Calculated properties

At the r2SCAN level, V2OsBe3 (space group P63/mmc, no. 194) shows a cell volume of 132.8 Å³, a number of formula units Z of 2 and a volume per atom of 11.07 Å³.
At the HSE06 level, Ag4InGaO8 (space group I-4, no. 82) shows a unit cell volume (28 atoms) of 332.4 Å³.
At the PBEsol level, MgCuO2 (space group P-6m2, no. 187) shows a unit-cell volume of 43.16 Å³ and a number of formula units Z of 1.
At the PBE level, Y2PtTe3 (space group P3m1, no. 156) shows a unit-cell volume (6 atoms) of 203.9 Å³.
According to r2SCAN, Ca3MnN3 (space group Cmcm) has a unit cell volume (28 atoms) of 425.6 Å³ and a volume per atom of 15.20 Å³.
At the r2SCAN level, sodium lithium carbonate (space group P1, no. 1) shows a unit cell volume of 576.2 Å³ and a number of formula units Z of 9.
At the LDA level, AgBiP2Se6 (space group R-3) shows a unit cell volume (hexagonal axes) of 1430 Å³ and a number of formula units Z of 6.
According to r2SCAN+SOC, LaPtAs (space group Cmcm, no. 63) has a unit-cell volume (12 atoms) of 270.3 Å³.
According to rVV10, MgMn2O8 (space group P-3m1, no. 164) has a unit cell volume (11 atoms) of 151.3 Å³.
According to rigid-ion Morse (force field), cuprite dicopper oxide has a conventional cell volume of 77.88 Å³ and a number of atoms in the cell of 6.
According to LDA, Mg2Pt5As2 (space group P4/mmm) has a unit cell volume of 146.6 Å³ and a number of atoms in the cell of 9.
At the r2SCAN+rVV10 level, BaHgSbF (space group P4/nmm, no. 129) shows a cell volume V of 202.1 Å³ and a number of formula units Z of 2.
At the PBEsol level, Pd2Zn3Al2 (space group C2/m, no. 12) shows a conventional cell volume (14 atoms) of 195.6 Å³ and a volume per atom of 13.97 Å³.
According to r2SCAN, Ca4RhPd3 (space group P4/mmm, no. 123) has a cell volume (Z = 1) of 167.5 Å³.
According to LDA, orthorhombic indium orthovanadate has a conventional cell volume of 311.5 Å³ and a number of atoms in the cell of 24.
At the MACE-MPA-0 (machine-learned potential) level, L21 Co2MnGa shows a cell volume V (Z = 4) of 189.4 Å³.
According to r2SCAN, VFeGe (space group C2/m) has a unit-cell volume of 155.2 Å³ and a number of formula units Z of 4.
At the PET-OMat-S (machine-learned potential) level, Na2MgSnCl6 (space group R3, no. 146) shows a unit cell volume (hexagonal axes, 30 atoms) of 781.9 Å³.
According to MACE-MPA-0 (machine-learned potential), CoNiCu (space group Cm, no. 8) has a cell volume of 135.0 Å³ and a number of atoms in the cell of 12.
According to r2SCAN, MgZr4Co2In4 (space group P2/m, no. 10) has a conventional cell volume of 223.7 Å³ and a number of formula units Z of 1.
According to r2SCAN, Sc2Pt4GaAl (space group P4/mmm) has a conventional cell volume of 128.4 Å³ and a number of atoms in the cell of 8.
At the GFN1-xTB (tight binding) level, SbB7N8 (space group Cm, no. 8) shows a cell volume V (32 atoms) of 350.9 Å³.
At the r2SCAN level, TiPdGe (space group P-62m) shows a unit cell volume (9 atoms) of 139.9 Å³ and a volume per atom of 15.54 Å³.
At the r2SCAN level, Ta5W5Mo2 (space group C2/m) shows a volume of the conventional unit cell of 398.4 Å³ and a number of formula units Z of 2.